DFT results

At the r2SCAN level, ScCo3P2 (C2/m) shows a net spin moment of 0.0 μB/atom. At the r2SCAN level, Ag2Co(SO4)F3 (P1) shows a density ρ of 5.03 g/cm^3, an E_compound − E_competing phases of 36 meV per atom and a cohesive energy of 3.85 eV per atom. At the r²SCAN+rVV10 level, CuMn2InTe4 (I-42m) shows a m_h* (harmonic average over directions) of 0.539 mₑ and a maximum spin magnetic moment on a single atom of 4.408 μ_B. According to HSE06, interstitial Te in KLaTe2 (R-3m) (remark: further charges may be stable) has a (+2/0) transition level above the valence band of 0.26 eV and a (+2/0) transition level below the conduction band of 1.94 eV. According to r²SCAN+rVV10, C17H10F6N2NiOS2 (P-1) has an EFG tensor eigenvalue V_zz for Ni of 10.0 ×10²¹ V/m², a Ni quadrupolar asymmetry parameter η_Q of 0.54, an unsigned quadrupole coupling constant (QCC) of Ni of 39.4 MHz, a highest nuclear quadrupole resonance frequency of nickel of 20.6 MHz, an EFG tensor eigenvalue V_zz for O of -17.7 ×10²¹ V/m² and an O quadrupolar asymmetry parameter η_Q of 0.12. According to HSE06 + SOC, n-type conduction in MgHgZn2Se4 (I-42m) has a 300 K Seebeck coefficient when doped to 1e+18 carriers per cubic centimeter of -248 uV/K, a 300 K Seebeck coefficient when doped to 1e+19 carriers per cubic centimeter of -90 uV/K and a 300 K Seebeck coefficient when doped to 1e+20 carriers per cubic centimeter of -24 uV/K. According to HSE06, Al on Ge's site next to Y on Ge's site in alpha-quartz GeO2 (P3121) (remark: Al_Ge–Y_Ge can rearrange into a lower defect; Y_Ge can rearrange into a lower defect) has an association energy for Al_Ge^0 + Y_Ge^0 ⇌ (Al_Ge–Y_Ge)^0 (energy released on pairing) of 1.81 eV, an association energy for Al_Ge^-1 + Y_Ge^0 ⇌ (Al_Ge–Y_Ge)^-1 (energy released on pairing) of 0.45 eV and an association energy for Al_Ge^-1 + Y_Ge^-1 ⇌ (Al_Ge–Y_Ge)^-2 (energy released on pairing) of -0.84 eV. At the r2SCAN level, Zr2Mn3 (Fdd2) shows a plasma frequency of 2.02 eV, an RMS Fermi velocity of 1.87 ×10⁵ m/s, an electrical resistivity times electron MFP of 24.3 ×10⁻¹⁶ Ω m², a minimum unscreened plasma frequency of 1.77 eV, a maximum plasma energy ħω_p of 2.28 eV and a ρ × λ (best axis) of 19.5 ×10⁻¹⁶ Ω m².